DFT results

perturbation theory (r2SCAN) run on Zr2N2Se (P63/mmc) finished: electronic permittivity, as AMSET was given it = 9.3
perturbation theory (r2SCAN) run on zirconium diselenide (ZrSe2) (No. 164), temperature: 600, bands: hse06, carriers: electrons, doping: 19 finished: electronic permittivity, as AMSET was given it = 10.6